Computed values

PET-MAD-S 1.6 (machine-learned potential) gives Au₂O₃ (space group Fdd2) a conventional cell volume (Z = 8) of 528.9 Å³ and a volume per atom of 13.22 Å³.
SevenNet-l3i5 (machine-learned potential) predicts that InAl₅P₂As₄ (space group Pmm2) has a conventional cell volume (12 atoms) of 282.0 Å³ and a volume per atom of 23.50 Å³.
PET-MAD-S 1.6 (machine-learned potential) predicts that Al₅C₃N (space group P6₃mc) has a conventional cell volume of 203.7 Å³ and a number of atoms in the cell of 18.
hybrid DFT (HSE06) predicts that AlInGa₂O₄F₄ (space group Amm2) has a conventional cell volume of 291.4 Å³ and a number of atoms in the cell of 24.
BLYP+D3 predicts that Mg₂Hg₂SeTe₃ (space group Pm) has a conventional cell volume (8 atoms) of 265.7 Å³.
GFN1-xTB (tight binding) gives Ga₅As₄Sb (space group R3m) a conventional cell volume (hexagonal axes) of 751.9 Å³ and a number of formula units Z of 3.
hybrid DFT (HSE06) gives Ir₄Pt (space group I4/m) a conventional cell volume of 142.0 Å³, a number of atoms in the cell of 10 and a volume per atom of 14.20 Å³.
r2SCAN+rVV10 predicts that RbGaBr₃ (space group R3̄) has a conventional cell volume (hexagonal axes, 30 atoms) of 1116 Å³.
DFT (r2SCAN) predicts that LaRh3Pb2 (space group P6/mmm) has a conventional cell volume of 127.1 Å³, a number of formula units Z of 1 and a volume per atom of 21.19 Å³.
r2SCAN+rVV10 gives V5CoPt4 (space group P4/mmm) a conventional cell volume (10 atoms) of 133.9 Å³.
r2SCAN+rVV10 gives CsSnIBr2 (space group P4/mmm) a conventional cell volume of 206.0 Å³ and a number of atoms in the cell of 5.
HISS gives NaInO₂ (space group I4̄2d) (remark: doubtful: it relaxed to a cell whose proportions differ from the given one's by over 8%) a conventional cell volume (Z = 4) of 250.6 Å³.
hybrid DFT (HSE06) gives Ti₃Ni₃PtBi₄ (space group Cm) a conventional cell volume of 442.2 Å³ and a number of formula units Z of 2.
DFT-PBE gives TiTa (space group Cmmm) a conventional cell volume of 70.67 Å³, a number of formula units Z of 2 and a volume per atom of 17.67 Å³.
DFT-PBEsol gives GaAl2P3 (space group P3m1) a conventional cell volume (6 atoms) of 122.1 Å³.
PBE0 predicts that YZnF₅ (space group C2/c) has a conventional cell volume (28 atoms) of 410.5 Å³.